Simulation summary

Compound & Symmetry & Method & Remark & Result \\
\hline
Ag2CdSiTe3Se & Cm & r²SCAN + SOC & The undoped crystal's own electrons and holes change the coefficient by 10 μV/K or more up to 10¹⁸ per cm³ at 600 K and up to 10¹⁹ at 900 K, and the second set's often at heavier doping and lower temperature too. Those values hang on the gap, and on giving electrons and holes the same relaxation time. r2SCAN usually makes a gap too narrow. HSE06 gives these bands a gap of 1.01 eV & intrinsic conductivity per unit relaxation time (σ/τ) at T = 300 K 9e-06 ×10¹⁸ per Ω m s; intrinsic conductivity per unit relaxation time (σ/τ) at T = 600 K 0.0098 ×10¹⁸ per Ω m s; intrinsic conductivity per unit relaxation time (σ/τ) at T = 900 K 0.14 ×10¹⁸ per Ω m s \\
HgGeSe & C2/m & HSE06 + SOC & - & intrinsic conductivity per unit relaxation time (σ/τ) at T = 300 K 74 ×10¹⁸ per Ω m s; intrinsic conductivity per unit relaxation time (σ/τ) at T = 600 K 76 ×10¹⁸ per Ω m s; intrinsic conductivity per unit relaxation time (σ/τ) at T = 900 K 78 ×10¹⁸ per Ω m s \\
WZ GaAs & - & HSE06 + SOC & - & a-axis electrical conductivity per relaxation time σ/τ of the undoped material at 600 K 1.8e-05 ×10¹⁸ per Ω m s; a-axis electrical conductivity per relaxation time σ/τ of the undoped material at 900 K 0.0022 ×10¹⁸ per Ω m s; ratio of c-axis electrical conductivity to relaxation time at 600 K without doping 1.2e-05 ×10¹⁸ per Ω m s; ratio of c-axis electrical conductivity to relaxation time at 900 K without doping 0.0014 ×10¹⁸ per Ω m s \\
hexagonal Cu$_{3}$P & - & r²SCAN + SOC & The undoped crystal's own electrons and holes change the coefficient by 10 μV/K or more up to 10²¹ per cm³ at 300 K, up to 10²¹ at 600 K and up to 10²¹ at 900 K, and the second set's often at heavier doping and lower temperature too. Those values hang on the overlap, and on giving electrons and holes the same relaxation time. r2SCAN can close a real gap & intrinsic conductivity per unit relaxation time (σ/τ) at T = 300 K 84 ×10¹⁸ per Ω m s; intrinsic conductivity per unit relaxation time (σ/τ) at T = 600 K 88 ×10¹⁸ per Ω m s; intrinsic conductivity per unit relaxation time (σ/τ) at T = 900 K 98 ×10¹⁸ per Ω m s \\